half-Heusler ScRhTe / DFT-HSE06 / lowest optical phonon at the zone centre (negative if imaginary): 174.5 cm⁻¹
cubic K₂LiAlH₆, -0.8% isotropic strain within the (001) plane / DFT-PBEsol / lowest optical phonon at the zone centre (negative if imaginary): 152.9 cm⁻¹ / mean electronic relative permittivity: 3.684 / long-wavelength refractive index (mean over directions): 1.919 / birefringence (extraordinary less ordinary index): 0.009
PbGe₃ (space group R-3m, rhombohedral), fixed SnGe₃ cell / MACE-MPA-0 (machine-learned potential) / lowest optical phonon at the zone centre (negative if imaginary): 21.15 cm⁻¹
Ta4NbW (space group C2/m), -1.6% biaxial strain in the (010) plane / PET-OMAD-S (machine-learned potential) / lowest optical phonon at the zone centre (negative if imaginary): 95.27 cm⁻¹
GeS (space group P3m1, trigonal) / rev-vdW-DF2 / lowest optical phonon at the zone centre (negative if imaginary): 228.0 cm⁻¹
CsCu₃O₂ (space group P-3m1, trigonal) / DFT-PBEsol / lowest optical phonon at the zone centre (negative if imaginary): 40.38 cm⁻¹ / mean electronic relative permittivity: 4.954 / mean lattice thermal conductivity at 300 K: 1.187 W/(m K) / lattice thermal conductivity across the c axis at 300 K: 1.575 W/(m K) / lattice thermal conductivity along the c axis at 300 K: 0.412 W/(m K) / mean lattice thermal conductivity at 300 K with a single isotope of each element: 1.202 W/(m K)
ordered Ba₀.₅Ca₀.₅O (space group P4/mmm, tetragonal) / DFT (LDA) / lowest optical phonon at the zone centre (negative if imaginary): -224.1 cm⁻¹
Sr2Ag (space group C2/m) / DFT-r2SCAN / lowest optical phonon at the zone centre (negative if imaginary): 53.37 cm⁻¹
NaPt₂Se₃ (space group R-3m, rhombohedral) / DFT-PBEsol / lowest optical phonon at the zone centre (negative if imaginary): 60.85 cm⁻¹
HfSn₃S₅Se₃ (space group R3m, rhombohedral) / DFT-PBEsol / lowest optical phonon at the zone centre (negative if imaginary): 23.55 cm⁻¹ / mean lattice thermal conductivity at 300 K: 1.424 W/(m K) / lattice thermal conductivity across the c axis at 300 K: 1.268 W/(m K) / lattice thermal conductivity along the c axis at 300 K: 1.736 W/(m K) / mean lattice thermal conductivity at 300 K with a single isotope of each element: 1.434 W/(m K)
half-Heusler TiPtGe, pressurized to 12 GPa / DFT-PBEsol / lowest optical phonon at the zone centre (negative if imaginary): 224.4 cm⁻¹ / mean lattice thermal conductivity at 300 K: 41.19 W/(m K) / mean lattice thermal conductivity at 300 K with a single isotope of each element: 42.44 W/(m K)
Y₂Co₂Cu (space group Immm, orthorhombic), fixed Y₂Ir₂Cu cell / DFT-PBEsol / lowest optical phonon at the zone centre (negative if imaginary): 89.79 cm⁻¹
Cu₅Ge (space group Cmmm, orthorhombic) / DFT-HSE06 / lowest optical phonon at the zone centre (negative if imaginary): 125.1 cm⁻¹
NaGeO6I (space group P312) / DFT (LDA) / lowest optical phonon at the zone centre (negative if imaginary): 145.7 cm⁻¹
CaPdNiAl₅ (space group Imm2, orthorhombic) / SevenNet-0 (machine-learned potential) / lowest optical phonon at the zone centre (negative if imaginary): 77.82 cm⁻¹
Fe₃Ge (space group Fm-3m, cubic), +1% isotropic strain within the (110) plane / DFT-PBEsol / lowest optical phonon at the zone centre (negative if imaginary): 209.2 cm⁻¹